Compound & Symmetry & Functional & Result \\
\hline
Na$_4$Fe$_3$As$_4$ & #111 & PBE & crystal density 4.22 g cm⁻³; formation energy with respect to competing phases 33 meV/atom; cohesive energy E$_c$ 3.10 eV atom⁻¹; DOS at E$_F$ 0.32 per eV per atom \\
Ba3MgMn2O6 & C2 & r2SCAN & crystal density 5.20 g cm⁻³; formation energy with respect to competing phases 38 meV/atom; cohesive energy E$_c$ 5.16 eV atom⁻¹ \\
ZrSCl & #59 & r2SCAN+rVV10 & crystal density 3.93 g cm⁻³; formation energy with respect to competing phases 6 meV/atom; cohesive energy E$_c$ 5.43 eV atom⁻¹; DOS at E$_F$ 0.36 per eV per atom \\
high-temperature tetragonal niobium oxyphosphate & - & r2SCAN & crystal density 3.98 g cm⁻³; formation energy with respect to competing phases 30 meV/atom; cohesive energy E$_c$ 6.10 eV atom⁻¹ \\